Simulation summary

Hg$_2$SnGeP$_4$ (space group I$\bar{4}$)
functional: LDA
volume of the conventional unit cell: 372.1 Å³
number of formula units Z: 2